First-principles data

r2SCAN gives Re2TaTi (P4mm) an intrinsic resistivity at 300 K of 10.4 uOhm cm.
an independent-particle absorption spectrum (r2SCAN+rVV10, shifted to G0W0's gap) gives MgSn2Br4Cl2 (C2/m) an optical birefringence at 230 nm of 0.439, an index of refraction at 230 nm of 2.74 and a calculated energy of the absorption threshold above the fundamental gap of 0.42 eV.
anisotropic Eliashberg theory in r2SCAN gives LaSiH (Cmcm) a Tc within anisotropic Migdal-Eliashberg theory at the r2SCAN level of 0.0 K.
PBEsol predicts that Nb12AlSiSb2 (Fm-3) has an E_form of -0.30 eV atom⁻¹.
r2SCAN+rVV10 gives BaF2·H2O (Imm2) a volume of 12.1 Å^3/atom.
WC gives BaTiO3 (C2221) (+1.5% uniaxial strain along [001], other dimensions held) a hole effective mass mh* harmonically averaged over directions of 1.816 m₀.
PBEsol gives HfCaO2F2 (R3m) a calculated direct gap Eg,dir of 4.465 eV.
r2SCAN gives Al7Cu5Y (Imm2) a magnetic moment of 0.00 μ_B/atom.
PBE force theorem, Monte Carlo predicts that Fe6LiGe6 (P6/mmm) (transition: Néel) has a T_N (magnetic force theorem) of 672 K.
PBEsol gives AlInN2 (P3m1) (-0.8% isotropic strain within the (0001) plane) a Voigt–Reuss–Hill shear modulus of 76.11 GPa, a Hill-averaged Young's modulus of 198.5 GPa, a C11 of 272.4 GPa, a C12 of 116.7 GPa and a C13 of 99.40 GPa.
PBE gives IrTa5Si2 (I4/mcm) (non-spin-polarized) an E_form of -0.52 eV atom⁻¹.
r2SCAN predicts that VScO3 (Cc) has a ρ of 4.43 g/cm3 and an atomization energy per atom of 6.66 eV atom⁻¹.
r2SCAN predicts that B2 TiRu (Pm-3m) (+1% biaxial strain in the (001) plane) has a N(E) within ~0.2 eV of EF of 0.239 states/eV per atom, an average Fermi velocity of 6.555 10⁵ m/s, a ħω_p (directional average) of 4.642 eV, an ab-plane unscreened plasma frequency of 4.613 eV, a c-axis unscreened plasma energy of 4.698 eV and an orientation-averaged ρλ product of 16.72 10⁻¹⁶ Ω m².
the Bethe-Salpeter equation (on r2SCAN's bands, from HSE06's gap) gives SrLi2O2 (Pnma) (gap: HSE06) a first optically allowed excitonic transition energy (using the HSE06 bandgap) of 5.39 eV.
PBEsol predicts that α-WC (+3% isotropic strain within the (0001) plane) has an ε⊥ (normal to the (0001) plane) of -1.076 %.
PET-OMat-S (machine-learned potential) predicts that T2-Al2MgC2 (P-3m1) (+2% [11-20] uniaxial strain) has a strain energy Es of 2.969 meV atom⁻¹ and a longitudinal stress in uniaxial tension (+) or compression (−) of 4.256 GPa.
PBEsol gives TaNb (Pm-3m) (remark: without LO-TO splitting) a highest optical phonon frequency at Γ of 196 1/cm.
PBEsol predicts that AlInP2 (P3m1) (-1.6% isotropic strain within the (0001) plane) has an electron band mass of 0.36 m₀.
GFN1-xTB (tight binding) gives SiGe (P-3m1) a volume of 23.1 Å^3/atom.
r2SCANh gives LiNaO (I4/mmm) a volume of 14.8 Å^3/atom.
PBEsol+DMFT at 600 K, paramagnetic predicts that MnSr2SbO6 (I4/m) (double counting: following, kelvin: 600) has a calculated energy gap of the paramagnetic state from dynamical mean-field theory of 1.5 eV, a largest screened local moment along one axis from paramagnetic DMFT of 3.9 μB and a largest equal-time local moment along one axis in DMFT of 3.97 μB.
PBE gives AlBNP (P3m1) (+1.6% isotropic strain within the (0001) plane) a volume of 12.0 Å^3/atom.
r2SCAN predicts that AgSbP2S6 (R-3) (remark: without LO-TO splitting) has a highest optical phonon frequency at Γ of 557 1/cm.
r2SCAN+rVV10 gives CsRbTeO3 (P-3m1) a ρ of 4.63 g/cm3, an energy relative to competing phases of -7 meV atom⁻¹ and an atomization energy per atom of 3.78 eV atom⁻¹.